With DFT-PBEsol, we obtain for A15 Mo₃Pt a lowest q = 0 optical phonon frequency ν_opt (minus sign if imaginary) of 93.89 cm^-1, a directionally averaged linear coefficient of thermal expansion (CTE) at room temperature of 6.795 ppm/°C, a thermodynamic Grüneisen parameter γth at room temperature of 2.246, a constant-pressure heat capacity at room temperature of 98.48 J/(mol K) and an absolute entropy at 298.15 K of 137.36 J/(mol K). With DFT (r2SCAN), we obtain for BaNbNO2 [P4mm] a lowest q = 0 optical phonon frequency ν_opt (minus sign if imaginary) of 135.7 cm^-1, a directionally averaged linear coefficient of thermal expansion (CTE) at room temperature of 8.209 ppm/°C, a thermodynamic Grüneisen parameter γth at room temperature of 0.865, a constant-pressure heat capacity at room temperature of 100.55 J/(mol K) and an absolute entropy at 298.15 K of 114.00 J/(mol K). With DFT (r2SCAN), we obtain for OsSbS [P21/c] a lowest q = 0 optical phonon frequency ν_opt (minus sign if imaginary) of 109.4 cm^-1, a directionally averaged linear coefficient of thermal expansion (CTE) at room temperature of 5.856 ppm/°C, a thermodynamic Grüneisen parameter γth at room temperature of 1.427, a constant-pressure heat capacity at room temperature of 67.53 J/(mol K) and an absolute entropy at 298.15 K of 80.46 J/(mol K). With DFT-PBEsol, we obtain for Hf₂Zr₂CN₃ [Pmmm, #47] a lowest q = 0 optical phonon frequency ν_opt (minus sign if imaginary) of 105.0 cm^-1, a directionally averaged linear coefficient of thermal expansion (CTE) at room temperature of 5.923 ppm/°C, a thermodynamic Grüneisen parameter γth at room temperature of 1.751, a constant-pressure heat capacity at room temperature of 157.84 J/(mol K) and an absolute entropy at 298.15 K of 157.68 J/(mol K). With PET-OMAD-S (machine-learned potential), we obtain for MgF2 [Pa-3] a lowest q = 0 optical phonon frequency ν_opt (minus sign if imaginary) of 107.1 cm^-1, a directionally averaged linear coefficient of thermal expansion (CTE) at room temperature of 16.71 ppm/°C, a thermodynamic Grüneisen parameter γth at room temperature of 1.593, a constant-pressure heat capacity at room temperature of 62.85 J/(mol K) and an absolute entropy at 298.15 K of 57.66 J/(mol K). In the lab, MgF2 (P42/mnm) shows a linear thermal expansion coefficient of 11.5 10⁻⁶/K (ceramic, 293 to 773 K, hot-pressed), a Grüneisen parameter of 1.22 and a standard entropy of 13.68 cal/(mol K) (single crystal, 298.15 K, adiabatic calorimetry). In the lab, MgF2 (sellaite, P42/mnm) shows a heat capacity of 61.59 J/(mol K) (298 K). With PET-OMAD-S (machine-learned potential), we obtain for AgBiTe₂ [R-3m, #166] a lowest q = 0 optical phonon frequency ν_opt (minus sign if imaginary) of 65.16 cm^-1, a directionally averaged linear coefficient of thermal expansion (CTE) at room temperature of 23.92 ppm/°C, a thermodynamic Grüneisen parameter γth at room temperature of 2.476, a constant-pressure heat capacity at room temperature of 103.80 J/(mol K) and an absolute entropy at 298.15 K of 209.00 J/(mol K). Experiment gives AgBiTe2 (phase not stated) a linear thermal expansion coefficient of 20 10⁻⁶/K (above 120 C, intermediate phase). With DFT-PBEsol, we obtain for Hf₂N₂S [Immm, #71] a lowest q = 0 optical phonon frequency ν_opt (minus sign if imaginary) of 93.78 cm^-1, a directionally averaged linear coefficient of thermal expansion (CTE) at room temperature of 3.975 ppm/°C, a thermodynamic Grüneisen parameter γth at room temperature of 0.851, a constant-pressure heat capacity at room temperature of 98.20 J/(mol K) and an absolute entropy at 298.15 K of 116.60 J/(mol K). With DFT-PBEsol, we obtain for AlB₅N₆ [R3, #146] a lowest q = 0 optical phonon frequency ν_opt (minus sign if imaginary) of 352.4 cm^-1, a directionally averaged linear coefficient of thermal expansion (CTE) at room temperature of 2.143 ppm/°C, a thermodynamic Grüneisen parameter γth at room temperature of 0.854, a constant-pressure heat capacity at room temperature of 120.1 J/(mol K) and an absolute entropy at 298.15 K of 57.12 J/(mol K). With PET-OMAD-S (machine-learned potential), we obtain for TiSi₃O₈ [Cmmm, #65] a lowest q = 0 optical phonon frequency ν_opt (minus sign if imaginary) of 150.6 cm^-1, a directionally averaged linear coefficient of thermal expansion (CTE) at room temperature of 4.871 ppm/°C, a thermodynamic Grüneisen parameter γth at room temperature of 1.247, a constant-pressure heat capacity at room temperature of 188.3 J/(mol K) and an absolute entropy at 298.15 K of 126.1 J/(mol K). With PET-OMAD-S (machine-learned potential), we obtain for PtAl₄ [I4/mmm, #139] a lowest q = 0 optical phonon frequency ν_opt (minus sign if imaginary) of 75.63 cm^-1, a directionally averaged linear coefficient of thermal expansion (CTE) at room temperature of 19.61 ppm/°C, a CTE perpendicular to c at room temperature of 16.24 ppm/°C, a linear expansion coefficient α∥c at room temperature of 26.35 ppm/°C, a thermodynamic Grüneisen parameter γth at room temperature of 2.396 and a constant-pressure heat capacity at room temperature of 119.45 J/(mol K). With DFT (r2SCAN), we obtain for Ca5SSe4 [Immm] a lowest q = 0 optical phonon frequency ν_opt (minus sign if imaginary) of 82.83 cm^-1, a directionally averaged linear coefficient of thermal expansion (CTE) at room temperature of 13.68 ppm/°C, a thermodynamic Grüneisen parameter γth at room temperature of 1.439, a constant-pressure heat capacity at room temperature of 240.5 J/(mol K) and an absolute entropy at 298.15 K of 334.9 J/(mol K). With DFT (r2SCAN), we obtain for La2Zr2O7 [C2/m] a lowest q = 0 optical phonon frequency ν_opt (minus sign if imaginary) of 83.76 cm^-1, a directionally averaged linear coefficient of thermal expansion (CTE) at room temperature of 0.262 ppm/°C, a thermodynamic Grüneisen parameter γth at room temperature of 0.037, a constant-pressure heat capacity at room temperature of 221.6 J/(mol K) and an absolute entropy at 298.15 K of 256.4 J/(mol K). As measured, La2Zr2O7 (pyrochlore, Fd-3m) has a linear thermal expansion coefficient of 9.1 10⁻⁶/K (293 to 1273 K, mean value). With DFT (r2SCAN), we obtain for In₅P₂As₂Sb [I-4m2, #119] a lowest q = 0 optical phonon frequency ν_opt (minus sign if imaginary) of 37.73 cm^-1, a directionally averaged linear coefficient of thermal expansion (CTE) at room temperature of 4.465 ppm/°C, a thermodynamic Grüneisen parameter γth at room temperature of 0.575, a constant-pressure heat capacity at room temperature of 234.7 J/(mol K) and an absolute entropy at 298.15 K of 376.1 J/(mol K). With DFT-PBEsol, we obtain for MgLuYAl [F-43m, #216] a lowest q = 0 optical phonon frequency ν_opt (minus sign if imaginary) of 130.7 cm^-1, a directionally averaged linear coefficient of thermal expansion (CTE) at room temperature of 12.41 ppm/°C, a thermodynamic Grüneisen parameter γth at room temperature of 1.316, a constant-pressure heat capacity at room temperature of 97.08 J/(mol K) and an absolute entropy at 298.15 K of 142.20 J/(mol K). With DFT-PBEsol, we obtain for HT-TiPtGe a lowest q = 0 optical phonon frequency ν_opt (minus sign if imaginary) of 60.75 cm^-1, a directionally averaged linear coefficient of thermal expansion (CTE) at room temperature of 9.164 ppm/°C, a thermodynamic Grüneisen parameter γth at room temperature of 2.026, a constant-pressure heat capacity at room temperature of 71.82 J/(mol K) and an absolute entropy at 298.15 K of 97.44 J/(mol K). With PET-OMAD-S (machine-learned potential), we obtain for RhPtIrAl3 [P4mm] a lowest q = 0 optical phonon frequency ν_opt (minus sign if imaginary) of 65.31 cm^-1, a directionally averaged linear coefficient of thermal expansion (CTE) at room temperature of 10.36 ppm/°C, a thermodynamic Grüneisen parameter γth at room temperature of 2.226, a constant-pressure heat capacity at room temperature of 138.72 J/(mol K) and an absolute entropy at 298.15 K of 179.82 J/(mol K).